Computed values

Formula  Symmetry  Functional  V/N [Å³ per atom]
monoclinic ZrTaFe7  Cm, #8  MACE-MPA-0 (machine-learned potential)  13